First-principles data

Task: estimate the r²SCAN result for CoZn5 (No. 65).
Answer: 3d-projected electron count per Co site in the occupied bands 8.1, barycentre of the filled part of the Co 3d band referenced to the Fermi energy -1.96 eV, 3d-projected electron count per Zn site in the occupied bands 10 and barycentre of the filled part of the Zn 3d band referenced to the Fermi energy -7.93 eV

Task: estimate the r²SCAN result for Ni3Pt3Sn2 (No. 47).
Answer: 3d-projected electron count per Ni site in the occupied bands 8.9, barycentre of the filled part of the Ni 3d band referenced to the Fermi energy -1.54 eV, 5d-projected electron count per Pt site in the occupied bands 9.0, barycentre of the filled part of the Pt 5d band referenced to the Fermi energy -3.71 eV, 5s-projected electron count per Sn site in the occupied bands 1.4 and barycentre of the filled part of the Sn 5s band referenced to the Fermi energy -8.41 eV

Q: What does r2SCAN+rVV10 give for VN3S2Cl2 (No. 2)?
A: The 3d-projected electron count per V site in the occupied bands is 3.3, the occupied V 3d band center relative to the valence band maximum is -3.19 eV, the 2p-projected electron count per N site in the occupied bands is 3.6, the occupied N 2p band center relative to the valence band maximum is -4.17 eV, the 3p-projected electron count per S site in the occupied bands is 2.8 and the occupied S 3p band center relative to the valence band maximum is -4.88 eV.

Task: estimate the r²SCAN result for PaNpO6 (I4/mmm).
Answer: 5f-projected electron count per Np site in the occupied bands 3.5, occupied Np 5f band center relative to the valence band maximum -2.44 eV, 2p-projected electron count per O site in the occupied bands 4.4 and occupied O 2p band center relative to the valence band maximum -2.39 eV

Q: What does r²SCAN give for La2Cu4Sn3Ge (No. 115)?
A: The 5s-projected electron count per Sn site in the occupied bands is 1.4, the barycentre of the filled part of the Sn 5s band referenced to the Fermi energy is -7.63 eV, the 5p-projected electron count per Sn site in the occupied bands is 3.1, the barycentre of the filled part of the Sn 5p band referenced to the Fermi energy is -2.74 eV, the 4s-projected electron count per Ge site in the occupied bands is 1.6 and the barycentre of the filled part of the Ge 4s band referenced to the Fermi energy is -8.34 eV.

Q: What does r²SCAN give for La2Pd2Zn3 (No. 12)?
A: The 5d-projected electron count per La site in the occupied bands is 2.5, the barycentre of the filled part of the La 5d band referenced to the Fermi energy is -2.23 eV, the 4f-projected electron count per La site in the occupied bands is 0.2, the barycentre of the filled part of the La 4f band referenced to the Fermi energy is -1.93 eV, the 4d-projected electron count per Pd site in the occupied bands is 9.4 and the barycentre of the filled part of the Pd 4d band referenced to the Fermi energy is -3.48 eV.

Q: What does r2SCAN+rVV10 give for C20H10F2N2O2 (P21/c)?
A: The 2p-projected electron count per N site in the occupied bands is 3.5, the occupied N 2p band center relative to the valence band maximum is -6.65 eV, the 2p-projected electron count per F site in the occupied bands is 5.2 and the occupied F 2p band center relative to the valence band maximum is -6.98 eV.

Q: What does r2SCAN+rVV10 give for YScTe2 (No. 160)?
A: The 5p-projected electron count per Te site in the occupied bands is 4.6 and the barycentre of the filled part of the Te 5p band referenced to the Fermi energy is -4.43 eV.

Task: estimate the r²SCAN result for ScAuGe (No. 62).
Answer: 3d-projected electron count per Sc site in the occupied bands 1.9, barycentre of the filled part of the Sc 3d band referenced to the Fermi energy -2.43 eV, 5d-projected electron count per Au site in the occupied bands 9.6, barycentre of the filled part of the Au 5d band referenced to the Fermi energy -5.66 eV, 4s-projected electron count per Ge site in the occupied bands 1.5 and barycentre of the filled part of the Ge 4s band referenced to the Fermi energy -9.46 eV

Q: What does r2SCAN+rVV10 give for Sr2SnSe3 (No. 71)?
A: The 5s-projected electron count per Sn site in the occupied bands is 1.9, the occupied Sn 5s band center relative to the valence band maximum is -5.52 eV, the 5p-projected electron count per Sn site in the occupied bands is 1.7, the 4p-projected electron count per Se site in the occupied bands is 5.1 and the occupied Se 4p band center relative to the valence band maximum is -2.18 eV.

Q: What does r²SCAN give for Ba5(BO3)3Br (No. 20)?
A: The 4p-projected electron count per Br site in the occupied bands is 5.8 and the occupied Br 4p band center relative to the valence band maximum is -2.23 eV.

Task: estimate the r2SCAN+rVV10 result for C9H12CuN4O6 (P-1).
Answer: 3d-projected electron count per Cu site in the occupied bands 9.3, occupied Cu 3d band center relative to the valence band maximum -1.96 eV, 2p-projected electron count per C site in the occupied bands 2.5, occupied C 2p band center relative to the valence band maximum -5.81 eV, 2p-projected electron count per O site in the occupied bands 4.8 and occupied O 2p band center relative to the valence band maximum -3.96 eV

Q: What does r²SCAN give for Ti3Pt2Ga3 (No. 189)?
A: The 4p-projected electron count per Ga site in the occupied bands is 2.3 and the barycentre of the filled part of the Ga 4p band referenced to the Fermi energy is -3.33 eV.

Task: estimate the r2SCAN+rVV10 result for Y7FeBr12 (No. 2).
Answer: 4d-projected electron count per Y site in the occupied bands 1.8, occupied Y 4d band center relative to the valence band maximum -3.04 eV, 3d-projected electron count per Fe site in the occupied bands 6.9, occupied Fe 3d band center relative to the valence band maximum -1.47 eV, 4p-projected electron count per Br site in the occupied bands 5.4 and occupied Br 4p band center relative to the valence band maximum -5.33 eV

Q: What does r2SCAN+U give for CeU2O7 (No. 12)?
A: The 5d-projected electron count per Ce site in the occupied bands is 1.3, the occupied Ce 5d band center relative to the valence band maximum is -4.62 eV, the 4f-projected electron count per Ce site in the occupied bands is 0.8, the occupied Ce 4f band center relative to the valence band maximum is -2.95 eV, the 6d-projected electron count per U site in the occupied bands is 1.5 and the occupied U 6d band center relative to the valence band maximum is -4.46 eV.

Q: What does r²SCAN give for TiNb12Al3 (Pmmm)?
A: The 3d-projected electron count per Ti site in the occupied bands is 2.7, the barycentre of the filled part of the Ti 3d band referenced to the Fermi energy is -1.27 eV, the 4d-projected electron count per Nb site in the occupied bands is 4.3, the barycentre of the filled part of the Nb 4d band referenced to the Fermi energy is -1.79 eV, the 3p-projected electron count per Al site in the occupied bands is 2.2 and the barycentre of the filled part of the Al 3p band referenced to the Fermi energy is -2.43 eV.